Calculated properties

When GeNbSb (space group #129) (spin-orbit: if heavy) is calculated with Ziman's formula (on r2SCAN's electron-phonon coupling, with PBEsol's spin-orbit correction), the rise of the phonon-limited resistivity with temperature at 300 K in r2SCAN, with any correction for spin-orbit coupling is 0.373 % per K.
When C2SiTa3 (space group #194) is calculated with Ziman's formula (on r2SCAN's electron-phonon coupling, with PBEsol's spin-orbit correction), the rise of the phonon-limited resistivity with temperature at 300 K in r2SCAN, with any correction for spin-orbit coupling is 0.387 % per K.
We ran Ziman's formula (on r2SCAN's electron-phonon coupling, with PBEsol's spin-orbit correction) on Sc3Sb2Te (space group Cmcm) (spin-orbit: if heavy) and found that its rise of the phonon-limited resistivity with temperature at 300 K in r2SCAN, with any correction for spin-orbit coupling is 0.373 % per K.